inverse trirutile Cr$_2$TeO$_6$ / r²SCAN+U / energy above the hull (EAH): 0.0 meV atom⁻¹ / ρ: 5.79 g/cc / formation energy with SOC: -1.898 eV/atom
Al1 Cs1 O2 [Fd$\bar{3}$m, cubic] / r²SCAN shifted to the HSE06 gap / energy at which direct absorption first reaches 10 per micrometre: 6.82 eV / coefficient of direct absorption for 589 nm light: 0.00 per μm / theoretical maximum power conversion efficiency of a 0.5 μm thick solar cell from direct absorption: 0.0 %
Ba2 S6 Sn1 Ti1 [Fm$\bar{3}$m, cubic] / PBEsol / lowest Γ-point phonon frequency excluding acoustic modes (imaginary reported as negative): -131.0 1/cm
Bi2 O4 Sr1 [C2/m, monoclinic] / HSE06 / calculated E$_g$ (direct): 3.84 eV
Ag2 Ga1 In1 O4 [P$\bar{3}$m1, trigonal], conduction electrons / r²SCAN + spin-orbit coupling (remark: The undoped crystal's own electrons and holes change the coefficient by 10 μV/K or more up to 10¹⁸ per cm³ at 900 K, and the second set's often at heavier doping and lower temperature too. Those values hang on the gap, and on giving electrons and holes the same relaxation time. r2SCAN usually makes a gap too narrow. HSE06 gives these bands a gap of 1.74 eV) / absolute Seebeck coefficient S(T = 900 K) at doping level N = 1e+18 cm⁻³: -342 μV/K / absolute Seebeck coefficient S(T = 900 K) at doping level N = 1e+19 cm⁻³: -299 μV/K / absolute Seebeck coefficient S(T = 900 K) at doping level N = 1e+20 cm⁻³: -130 μV/K
Al2 La1 Pt1 Rh1 [P4/nmm, tetragonal] / r2SCAN / rigidity modulus: 38.1 GPa / Young's modulus (Y): 104 GPa / Poisson ratio: 0.36 / ρ: 8.53 g/cc / K: 125 GPa / universal anisotropy factor A$_U$: 0.04
Co1 Ga1 Ni6 [P4/mmm, tetragonal] / r2SCAN / B$_0$: 210 GPa
Cr8 Hf2 Ta1 W1 [P$\bar{4}$m2, tetragonal] / PBEsol / electronic density of states near the Fermi level (within about 0.4 eV): 0.908 states/eV per atom / G$_H$: 86.40 GPa / E$_{VRH}$: 231.7 GPa / C$_{11}$: 360.2 GPa / C$_{12}$: 176.3 GPa / C$_{13}$: 190.1 GPa
Zr2TiZnN [P4/mmm] / r2SCAN / relative change in magnetic moment per unit volumetric strain, (dM/M)/(dV/V): 1.52 / K: 153 GPa
ZnTe [F-43m], Te vacancy / r²SCAN+rVV10 with HSE06 band edges / zero-phonon line for hole capture in charge state +1: 1.22 eV / average phonon energy ⟨ħω⟩ for hole trapping at a defect of charge +1: 12 meV / classical hole capture barrier (q = +1): 0.07 eV
Ag12 Al5 Ba2 [R$\bar{3}$m, rhombohedral] / r2SCAN / L*: 84 / colour parameter a*: 2 / CIELAB b*: 3 / CIELAB chroma C*: 3
Cr4 Cu1 Se8 Ti1 [F$\bar{4}$3m, cubic] / r2SCAN / nearest-neighbour bond length d(Cu–Se): 2.43 Å / nearest-neighbour bond length d(Ti–Se): 2.45 Å / nearest-neighbour bond length d(Cr–Se): 2.52 Å